Computed values

Within r2SCAN and r2SCAN+rVV10, RhTe6I3 (R-3c) is found to have an ε_inf of 12.3, a lattice contribution to the static dielectric constant of 11.3, a refractive index of 3.51, a refractive index anisotropy (Δn) of 0.954, a sub-bandgap reflectance of 0.310 and an electronic part of the polarisability (αel) of 64.8 Å³ per formula unit.
Within r2SCAN, from the elastic constants, zinc aluminate spinel (Fd-3m) is found to have a polycrystalline P-wave velocity VP of 8.82 km/s, a transverse elastic wave velocity vt of the polycrystalline material of 4.88 km/s and a Debye temperature (TD) derived from the elastic tensor of 759 K.
Within HSE06, V_O in glassy ZnSnO3 (mean value for the sites sampled) (remark: this method failed its lab check; a learned potential made the glass; only 1 of 6 sites gave a value) is found to have a trap level Et − Ev (0/−1) of 3.67 eV, a trap depth Ec − Et (0/−1) of -1.01 eV, a trap level Et − Ev (−1/−2) of 2.87 eV and a trap depth Ec − Et (−1/−2) of -0.20 eV.
hafnium titanate(110) (Cmmm) (terminated by O over Ti, from the bulk band edges) was studied in r2SCAN, where its conduction band minimum below the vacuum level equals 5.21 eV.
Sc5AgGa2 (I4/mcm) was studied in r2SCAN, where its formation energy equals -0.44 eV per atom.
Within r2SCAN+rVV10 shifted to the HSE06 gap, C11H17CoNO7S2 (C2/c) is found to have a RI at 589 nm (42° from the c axis) of 1.55, a n(589 nm) at 28° from the a axis of 1.76 and a n (E ∥ b, λ = 589 nm) of 1.78.
Sr2Ru12P7 (strontium ruthenium phosphide) (P-6) was studied in r2SCAN, where its strontium 4d density of states at the Fermi energy per eV per strontium atom equals 0.30, its ruthenium 4d density of states at the Fermi energy per eV per ruthenium atom equals 0.69 and its phosphorus 3p density of states at the Fermi energy per eV per phosphorus atom equals 0.12.
A nearest-neighbor As_C–Sn_C pair in cubic diamond (carbon) was studied in HSE06 (remark: As_C–Sn_C(0) may not be converged), where its pair binding energy ((As_C-Sn_C)^× from As_C^× + Sn_C^×, positive = bound) equals -2.34 eV.
Conduction electrons in CaTiGeO5 (C2/c) was studied in HSE06 with spin–orbit coupling, where its maximum PF/τ at 300 K with a Seebeck coefficient of at least 100 μV/K in magnitude equals 5.3 ×10¹⁰ W/(m K² s).
Within r2SCAN, strontium peroxide (P42/mnm) is found to have a VB1–VB2 splitting of 0.00 eV.
the Ca-Ni-Sn compound CaNiSn (Pnma) was studied in r2SCAN, where its unscreened free-carrier plasma energy ħω_p equals 3.72 eV, its unscreened plasma energy (minimum over polarisation directions) equals 3.11 eV, its ħω of the lowest plasmon equals 12.99 eV, its solar-weighted absorptance of an optically thick sample equals 44 %, its visible light transmission (VLT) through a 10 nm film equals 34 % and its energy width ΔE of the hyperbolic window equals 0.00 eV.
LaZn2AsN (Cmcm) was studied in r2SCAN, where its average interband ε₂ between 800 and 2500 nm equals 9.6.